r2SCAN run on monoclinic Al3ZnMg8Ag4Te16 in Pm, No. 6 finished: cell volume = 1032 Å³, number of formula units Z = 1
r2SCAN+U run on cubic Ni2GeO4 in Fd-3m, No. 227 finished: cell volume (56 atoms) = 559.4 Å³
PBEsol run on AlB2N2P in P3m1 finished: cell volume = 112.0 Å³, number of formula units Z = 2
r2SCAN+rVV10 run on tetragonal Ni2CaGeSi in P4/nmm, No. 129 finished: cell volume = 153.8 Å³, number of formula units Z = 2, volume per atom = 15.38 Å³
CHGNet 0.3.0 (machine-learned potential) run on tetragonal NaKH2 in P4/mmm, No. 123 finished: cell volume (4 atoms) = 75.84 Å³, volume per atom = 18.96 Å³
PBEsol run on hexagonal Co2Ru3Mo in P-6m2, No. 187 finished: cell volume (Z = 1) = 76.55 Å³, volume per atom = 12.76 Å³
PBE run on CsVMo2O8 in P-3m1 finished: cell volume = 238.4 Å³, number of atoms in the cell = 12
r2SCAN run on D019 Al3Y finished: cell volume (Z = 2) = 157.0 Å³
LDA run on hexagonal SnGe in P63mc, No. 186 finished: cell volume = 110.3 Å³, number of formula units Z = 2
r2SCAN+rVV10 run on orthorhombic Zr2KTe6 in Immm, No. 71 finished: cell volume (18 atoms) = 560.9 Å³
PET-OMAD-S (machine-learned potential) run on monoclinic Pb3S2BrCl in Cm, No. 8 finished: cell volume = 438.8 Å³, number of formula units Z = 2
r2SCAN run on tetragonal PtCo2Sc in I4/mmm, No. 139 finished: cell volume (8 atoms) = 115.1 Å³
HSE06 run on orthorhombic SnTi3O8 in C222, No. 21 finished: cell volume = 286.0 Å³, number of atoms in the cell = 24
r2SCAN+rVV10 run on trigonal Sr7Na2O8 in P-3m1, No. 164 finished: cell volume (Z = 2) = 555.9 Å³
PBEsol run on ZnGeSe in P3m1 finished: cell volume (Z = 1) = 57.08 Å³
PET-OMat-S (machine-learned potential) run on Nb2WCo4Pt in Pmmm finished: cell volume = 109.0 Å³, number of atoms in the cell = 8
PET-MAD-S 1.6 (machine-learned potential) run on rhombohedral Y2TeS in R3m, No. 160 finished: cell volume (hexagonal axes) = 300.9 Å³, number of atoms in the cell = 12, volume per atom = 25.07 Å³
MACE-MPA-0 (machine-learned potential) run on hexagonal Ge3Sn3N8 in P-6, No. 174 finished: cell volume = 205.8 Å³, number of formula units Z = 1
PBE run on tetragonal Zr3HfS8 in P-42m, No. 111 finished: cell volume = 247.8 Å³, number of atoms in the cell = 12, volume per atom = 20.65 Å³
r2SCAN run on hexagonal Ni6LiSi4 in P-6m2, No. 187 finished: cell volume = 130.6 Å³, number of atoms in the cell = 11
PBEsol run on monoclinic Ag2PtNiO4 in P2/m, No. 10 finished: cell volume = 101.2 Å³, number of formula units Z = 1
LDA run on tetragonal Cu2NbTi3 in P4/mmm, No. 123 finished: cell volume = 86.51 Å³, number of formula units Z = 1, volume per atom = 14.42 Å³
PBEsol run on orthorhombic CdMg2Se2S in Cmc21, No. 36 finished: cell volume (24 atoms) = 612.5 Å³
PET-MAD-S 1.6 (machine-learned potential) run on rhombohedral CuTePSe in R3m, No. 160 finished: cell volume (hexagonal axes, 12 atoms) = 292.0 Å³
HSE06 run on MgCdZn2Te4 in Fmm2 finished: cell volume (32 atoms) = 1013 Å³
SevenNet-l3i5 (machine-learned potential) run on rhombohedral Co9MoNbTa in R3m, No. 160 finished: cell volume (hexagonal axes) = 429.0 Å³, number of formula units Z = 3
PBEsol run on trigonal AlLaSi2 in P-3m1, No. 164 finished: cell volume = 168.7 Å³, number of atoms in the cell = 8, volume per atom = 21.09 Å³
r2SCAN run on monoclinic Cu2Mg3Ca2 in C2/m, No. 12 finished: cell volume (14 atoms) = 318.8 Å³
r2SCAN run on monoclinic FeSiB in C2/m, No. 12 finished: cell volume = 119.9 Å³, number of atoms in the cell = 12, volume per atom = 9.990 Å³
r2SCANh run on β-FeNaO2 finished: cell volume (Z = 4) = 215.0 Å³
r2SCAN+rVV10 run on trigonal Mo7Se20 in P3, No. 143 finished: cell volume (Z = 1) = 687.7 Å³
r2SCAN+SOC run on trigonal Hg4Zn2Se5Te in P3m1, No. 156 finished: cell volume = 335.5 Å³, number of atoms in the cell = 12